Computed values

Crystal, Space group, Case, Functional, Result
CaScB12, "P4/mmm, No. 123", -, DFT (r2SCAN), absorption of a small sphere in water (400 to 700 nm) 11 μm²/μm³; absorption of a small sphere in water (700 to 1350 nm) 10 μm²/μm³
Ge4Si3C, "Pm, No. 6", -3.6% isotropic strain within the (100) plane, DFT (r2SCAN), volume 17.6 Å³/atom